Computed values

| crystal | symmetry | theory | remark | total magnetic moment per formula unit [μB] |
|---|---|---|---|---|
| CaMnN2 | P21/c | r2SCAN | - | 0.00 |
| Er2Mo2C3 | C2/m | r2SCAN | 4f moments left out | 0.00 |
| RuK2Br6 | C2/m | v2-sregTM | other calculations of this phase find no net moment | 2.00 |
| PtTe | R-3m | optB86b-vdW | - | 0.00 |